First-principles data

Al₂Ge₂Mn₃Re (P4̄m2) was studied in DFT-r2SCAN, where its cell volume V equals 111.7 Å³ and its number of atoms in the cell equals 8.
AlIn₃Y₅ (P6₃/mcm) was studied in DFT-r2SCAN, where its cell volume V equals 489.2 Å³, its number of formula units Z equals 2 and its volume per atom equals 27.18 Å³.
Within r2SCAN+rVV10, YRh(BO3)2 (R-3) is found to have a cell volume V (hexagonal axes) of 310.2 Å³ and a number of formula units Z of 3.
Within r2SCAN+rVV10, LiCoSe2 (I-42d) is found to have a cell volume V (16 atoms) of 345.6 Å³.
Within DFT-PBEsol, CrSi₂ (I4/mmm) is found to have a cell volume V (Z = 2) of 69.78 Å³.
half-Heusler TiCoSb (F-43m) was studied in r2SCANh, where its cell volume V (Z = 4) equals 198.0 Å³.
Within DFT-r2SCAN, CaO₆TeZr (P321) is found to have a cell volume V (27 atoms) of 345.9 Å³.
Within r2SCAN+D3(BJ)-ATM, BaZnCu (P-6m2) is found to have a cell volume V of 77.48 Å³ and a number of atoms in the cell of 3.
β-GeTe was studied in DFT-PBEsol, where its cell volume V (Z = 4) equals 204.6 Å³.
MnTiI2Cl2 (P2/m) was studied in r2SCAN+U+rVV10, where its cell volume V (6 atoms) equals 172.1 Å³.
Within r2SCAN+U, Co₂Cs₅O₇ (Fmm2) is found to have a cell volume V of 1380 Å³, a number of atoms in the cell of 56 and a volume per atom of 24.64 Å³.
Within r2SCAN+rVV10, Ba₅O₆Y (C2/m) is found to have a cell volume V of 463.2 Å³ and a number of atoms in the cell of 24.